Calculated properties

formula; symmetry; method; remark; result
orthorhombic iron carbodiimide; Cmcm, orthorhombic; PBEsol+SOC; -; total spin moment 0.00 μB per formula unit
tetragonal Fe5Tl; P4/mmm, tetragonal; optPBE-vdW; another spin order may be lower; total magnetic moment 12.44 μB/formula unit
monoclinic Fe6Al2GaB6; C2/m, monoclinic; rMS-RPBEl; another spin order may be lower; net moment per formula unit 8.72 μB
trigonal Mg2BeAs2; P3m1, trigonal; r2SCAN+rVV10; -; total spin moment 0.00 μB per formula unit